When strontium selenogallate (Cccm) (calculated at 300 K) is calculated with r2SCAN+rVV10, the κL ∥ a (within one 100 nm grain) is 2.9 W/(m K), the phonon thermal conductivity in the b direction inside one 100 nm grain is 1.5 W/(m K) and the lattice thermal conductivity along the c axis within a single 100 nm grain is 1.3 W/(m K).

When MnAsO4 (P21/c) (at 600 K) is calculated with r2SCAN+U, the κL ∥ a (within one 100 nm grain) is 2.0 W/(m K), the phonon thermal conductivity in the b direction inside one 100 nm grain is 1.9 W/(m K) and the lattice thermal conductivity along the c axis within a single 100 nm grain is 2.1 W/(m K).

We ran r²SCAN on Be1 Se2 Zn1 (I-42d) (calculated at 300 K) and found that its κL ∥ a (within one 100 nm grain) is 7.5 W/(m K), its phonon thermal conductivity in the b direction inside one 100 nm grain is 7.5 W/(m K) and its lattice thermal conductivity along the c axis within a single 100 nm grain is 6.8 W/(m K).

We ran r2SCAN+rVV10 on Br1 Lu1 S1 (Pmmn) (calculated at 600 K) and found that its κL ∥ a (within one 100 nm grain) is 2.3 W/(m K), its phonon thermal conductivity in the b direction inside one 100 nm grain is 2.1 W/(m K) and its lattice thermal conductivity along the c axis within a single 100 nm grain is 0.28 W/(m K).

When Ba1 Mn2 O8 P2 (R-3) (calculated at 300 K) is calculated with r2SCAN+U, the κL ∥ a (within one 100 nm grain) is 2.3 W/(m K), the phonon thermal conductivity in the b direction inside one 100 nm grain is 2.3 W/(m K) and the lattice thermal conductivity along the c axis within a single 100 nm grain is 1.1 W/(m K).

When F6 Ir1 Ru1 (P312) (calculated at 300 K) is calculated with r²SCAN, the κL ∥ a (within one 100 nm grain) is 5.3 W/(m K), the phonon thermal conductivity in the b direction inside one 100 nm grain is 5.3 W/(m K) and the lattice thermal conductivity along the c axis within a single 100 nm grain is 8.8 W/(m K).

When nickel bromide (R-3m) (calculated at 300 K) is calculated with r2SCAN+U+rVV10, the κL ∥ a (within one 100 nm grain) is 7.7 W/(m K), the phonon thermal conductivity in the b direction inside one 100 nm grain is 7.7 W/(m K) and the lattice thermal conductivity along the c axis within a single 100 nm grain is 0.64 W/(m K).

When copper gallium sulfide (Pmn21) (calculated at 300 K) is calculated with r²SCAN, the κL ∥ a (within one 100 nm grain) is 3.2 W/(m K), the phonon thermal conductivity in the b direction inside one 100 nm grain is 2.4 W/(m K) and the lattice thermal conductivity along the c axis within a single 100 nm grain is 2.3 W/(m K).

When BaTeO4 (P21/c) (at 600 K) is calculated with r²SCAN, the κL ∥ a (within one 100 nm grain) is 0.90 W/(m K), the phonon thermal conductivity in the b direction inside one 100 nm grain is 1.4 W/(m K) and the lattice thermal conductivity along the c axis within a single 100 nm grain is 0.75 W/(m K).

When AlPSe3S (P1) (at 600 K) is calculated with r2SCAN+rVV10, the κL ∥ a (within one 100 nm grain) is 1.5 W/(m K), the phonon thermal conductivity in the b direction inside one 100 nm grain is 1.5 W/(m K) and the lattice thermal conductivity along the c axis within a single 100 nm grain is 1.7 W/(m K).

When Co1 F6 Mg1 Zn1 (P-31c) (calculated at 300 K) is calculated with r2SCAN+U, the κL ∥ a (within one 100 nm grain) is 5.1 W/(m K), the phonon thermal conductivity in the b direction inside one 100 nm grain is 5.1 W/(m K) and the lattice thermal conductivity along the c axis within a single 100 nm grain is 4.9 W/(m K).

When NZP-type cesium zirconium phosphate (calculated at 300 K) is calculated with r²SCAN, the κL ∥ a (within one 100 nm grain) is 1.7 W/(m K), the phonon thermal conductivity in the b direction inside one 100 nm grain is 1.7 W/(m K) and the lattice thermal conductivity along the c axis within a single 100 nm grain is 1.9 W/(m K).

We ran r²SCAN on smithsonite (ZnCO3) (R-3c) (at 600 K) and found that its κL ∥ a (within one 100 nm grain) is 2.6 W/(m K), its phonon thermal conductivity in the b direction inside one 100 nm grain is 2.6 W/(m K) and its lattice thermal conductivity along the c axis within a single 100 nm grain is 2.4 W/(m K).

We ran r²SCAN on Mg2 O8 Sn3 (P63mc) (calculated at 300 K) and found that its κL ∥ a (within one 100 nm grain) is 7.6 W/(m K), its phonon thermal conductivity in the b direction inside one 100 nm grain is 7.6 W/(m K) and its lattice thermal conductivity along the c axis within a single 100 nm grain is 3.4 W/(m K).

When SrTi(PO4)2 (C2/c) (at 600 K) is calculated with r²SCAN, the κL ∥ a (within one 100 nm grain) is 1.2 W/(m K), the phonon thermal conductivity in the b direction inside one 100 nm grain is 2.0 W/(m K) and the lattice thermal conductivity along the c axis within a single 100 nm grain is 1.6 W/(m K).

When Mg2 O3 Zn1 (Cc) (calculated at 300 K) is calculated with r²SCAN, the κL ∥ a (within one 100 nm grain) is 14 W/(m K), the phonon thermal conductivity in the b direction inside one 100 nm grain is 12 W/(m K) and the lattice thermal conductivity along the c axis within a single 100 nm grain is 16 W/(m K).